DFT results

double perovskite Ba2NiMoO6 (space group Fm-3m, No. 225) / r2SCAN+rVV10 / crystallographic density Dx: 6.77 g/cm³ / E_hull (compound itself excluded from the hull): -36 meV atom⁻¹ / cohesive energy per atom: 5.83 eV atom⁻¹
wurtzite indium monophosphide, +1% strain applied along the [1-100] axis / GGA-PBEsol / elastic strain energy: 0.634 meV atom⁻¹ / uniaxial normal stress (compression negative): 0.879 GPa
tetragonal zinc gallium sulfide (space group P-42m, No. 111), holes / r2SCAN + spin-orbit coupling / S at carrier concentration 1e+18 cm⁻³ and T = 300 K: 637 μV K⁻¹ / S at carrier concentration 1e+19 cm⁻³ and T = 300 K: 440 μV K⁻¹ / S at carrier concentration 1e+20 cm⁻³ and T = 300 K: 248 μV K⁻¹ / S at carrier concentration 1e+21 cm⁻³ and T = 300 K: 104 μV K⁻¹
rhombohedral ordered K0.5Na0.5PbBr3 (space group R3, No. 146) / r2SCAN shifted to the HSE06 gap + spin-orbit coupling / index of refraction at 589 nm for light polarized perpendicular to the c-axis: 2.22 / nc(589 nm): 2.20
Ti6Be23 (space group Fm-3m) / r²SCAN / average Bader volume of Ti: 11.6 Å³ / average Bader volume of Be: 5.8 Å³
hexagonal Ti5Si3(0001)/hexagonal Si3N4(0001) / r2SCAN+rVV10 / shortest interatomic distance across the interface: 2.10 Å / interface dipole: -1.23 eV
V2TiSiC4 (space group P3m1), +1.5% uniaxial strain along [0001] / LDA / computed E_gap: 0.00 eV
monoclinic AuInZrTe3 (space group P21/m, No. 11) / r2SCAN+rVV10 / formation energy relative to the convex hull: 87 meV atom⁻¹ / cohesive energy per atom: 3.92 eV atom⁻¹ / crystallographic density Dx: 7.60 g/cm³ / formation energy E_f calculated with spin–orbit coupling (SOC): -0.583 eV atom⁻¹
rhombohedral ScNb2Fe9 (space group R-3m, No. 166) / r²SCAN / shear elastic modulus: 90.6 GPa / elastic modulus: 228 GPa / Poisson's ratio (μ): 0.26 / crystallographic density Dx: 7.46 g/cm³ / incompressibility K: 159 GPa / A^U: 0.13
triclinic AgSe2Br6 (space group P-1, No. 2) / r2SCAN+rVV10 / formation energy relative to the convex hull: 35 meV atom⁻¹ / cohesive energy per atom: 2.11 eV atom⁻¹ / crystallographic density Dx: 4.54 g/cm³
monoclinic CoNi5 (space group P2/m, No. 10) / r²SCAN / computed E_gap: 0.00 eV
hexagonal TiNbCN (space group P-6m2, No. 187), neutral N vacancy (VN) (next to 5 Ti), relative to the pure elements, supercell of 36 atoms / HSE (remark: doubtful: it includes the strain energy of another functional's geometry) / E_form: 3.04 eV
rhombohedral MgB9N (space group R-3m, No. 166), (0001) face, Mg termination above 3 B, from the bulk band edges / r²SCAN / E_vac − E_VBM: 5.29 eV
tetragonal Ti4FeCo3 (space group P4/mmm, No. 123) / r²SCAN / E_form: -0.37 eV atom⁻¹
tetragonal LaY3Mn4Si4 (space group P4mm, No. 99) / r²SCAN / density of states at the Fermi energy: 0.42 per eV per atom
Ti2Fe3Ge2 (space group R3m) / r²SCAN / density of states at the Fermi energy: 0.23 per eV per atom